First-principles data

HSE06 run on LiV6O13 in C2/m finished: calculated band gap = 0.61 eV
r2SCAN+rVV10 run on C₂₂H₁₄BrN₃ in Cc finished: hole mass (along c) = 6.4 m_e
PET-OMAD-S (machine-learned potential) run on Cu2 S4 Si1 Sr1 in I-42m finished: bulk modulus = 62 GPa
HSE06 run on thallium platinum chloride (Tl₂PtCl₆) in Fm-3m finished: calculated band gap = 2.75 eV
r2SCAN+rVV10 with HSE06 band edges run on β-TeO₂, sulfur replacing oxygen (S_O), site 8c at 0.21 0.08 0.67, in the growth that favours it most (remark: further charges may be stable) finished: formation energy with Fermi level at valence band top (charge +4) = -1.57 eV, formation energy with Fermi level at valence band top (charge +1) = 1.23 eV, formation energy with Fermi level at valence band top (charge 0) = 1.94 eV
r2SCAN+rVV10 run on Br1 In1 S1 in P2₁/c finished: mean electron mass = 0.43 electron masses
r2SCAN+rVV10 run on bismuth scandium sulfide (Bi₃ScS₆) in R-3 finished: mean Bader basin volume (Bi) = 23.2 Å³, mean Bader basin volume (Sc) = 10.1 Å³, mean Bader basin volume (S) = 30.1 Å³
r2SCAN with HSE06 band edges run on InGaP₂(110) contacted by OsO₂ (remark: this method failed its lab check) finished: electron barrier = 0.92 eV, hole barrier = 0.81 eV
r2SCAN+rVV10 run on monolayer TiS3 on Sc(10-10) (remark: the sheet didn't stay whole) finished: unrelaxed work of separation = 4.44 J/m², work function of the contact = 3.72 eV, change of vacuum level on adding the sheet = 1.15 eV
r²SCAN run on lithium thallium zirconium sulfide (LiTl₃Zr₂S₆) in C2/m finished: electron mass (at 2° from a) = 1.1 m_e, electron mass (along b) = 1.1 m_e, electron mass (at 2° from the normal to the ab plane) = 2.1 m_e
r²SCAN run on La₄RuIn intermetallic in F-43m finished: field gradient Vzz (Ru) = 7.12 ×10²¹ V/m², field gradient's asymmetry (Ru) = 0.00, quadrupole coupling size (Ru) = 79.2 MHz, highest NQR line (Ru) = 23.8 MHz, field gradient Vzz (In) = 7.00 ×10²¹ V/m², field gradient's asymmetry (In) = 0.00
r²SCAN run on RbLi2BN2 in I4/mmm finished: electron mass (in the ab plane) = 0.37 m_e, electron mass (along c) = 1.0 m_e
HSEsol run on ZrTaAu8 in Cmmm finished: density of states within about 0.4 eV of the Fermi level = 0.413 states/eV per atom
r²SCAN run on V4AlC2Sb in P-6m2 finished: plasma frequency = 3.12 eV, rms Fermi velocity = 2.86 ×10⁵ m/s, resistivity times mean free path = 15.8 ×10⁻¹⁶ Ω m², lowest plasma frequency = 1.55 eV, highest plasma frequency = 3.66 eV, resistivity times mean free path along best axis = 11.8 ×10⁻¹⁶ Ω m²
r2SCAN+rVV10 run on C18H8CuF4N2O4 in P-1 finished: electron mass (at 10° from c) = 33 m_e, electron mass (at 26° from [110]) = 40 m_e
r2SCAN+rVV10 run on Cl1 H6 N2 Tl1 in C2/c finished: hole mass (along b) = 1.0 m_e, hole mass (at 2° from [101]) = 1.3 m_e, hole mass (at 25° from [10−1]) = 6.7 m_e